First-principles data

orthorhombic TaV$_{3}$Cu$_{2}$ (Amm2) / PET-OMAD-S (machine-learned potential) / conventional cell volume: 158.5 Å³ / number of formula units Z: 2
orthorhombic BaNdGaO$_{4}$ (P2$_{1}$2$_{1}$2$_{1}$) / r²SCAN+rVV10 / conventional cell volume: 408.8 Å³ / number of formula units Z: 4
trigonal Hf$_{3}$C$_{2}$N (P$\bar{3}$m1) / PBEsol / conventional cell volume (6 atoms): 71.94 Å³
MnTiF5 (C2/c) / r²SCAN+U / conventional cell volume: 378.3 Å³ / number of formula units Z: 4
tetragonal TiSi$_{2}$N$_{4}$ (I$\bar{4}$2d) / PET-OMat-S (machine-learned potential) / conventional cell volume (Z = 4): 299.9 Å³
orthorhombic CsAgTe (Cmcm) / HSEsol / conventional cell volume: 495.5 Å³ / number of formula units Z: 4
triclinic Na$_{2}$Ba$_{2}$UO$_{2}$S$_{4}$ (P$\bar{1}$) / r²SCAN+rVV10 / conventional cell volume (11 atoms): 252.7 Å³
tetragonal barium zirconate (I4/mcm) / AM05 / conventional cell volume (20 atoms): 293.1 Å³ / volume per atom: 14.65 Å³
trigonal ordered Sr$_{0.5}$Ca$_{0.5}$AuGa (P$\bar{3}$m1) / HSE06 / conventional cell volume (6 atoms): 140.6 Å³
SrAuBi (P63/mmc) / PET-OMAD-S (machine-learned potential) / conventional cell volume: 173.3 Å³ / number of atoms in the cell: 6
SrZrSO6 (P312) / r²SCAN+D3(BJ)-ATM / conventional cell volume (9 atoms): 116.8 Å³ / volume per atom: 12.98 Å³
orthorhombic Ta$_{3}$V$_{2}$ (Fmmm) / LDA / conventional cell volume (Z = 4): 307.3 Å³